Cd2I2Se in P-3m1
functional: r2SCAN+D4
formation energy ΔE_cp relative to the most competing phases: 45 meV/atom

Fe0.64Ni0.1B0.26 metallic glass
functional: r2SCAN
remark: a learned potential made the glass
density ρ: 7.36 g cm⁻³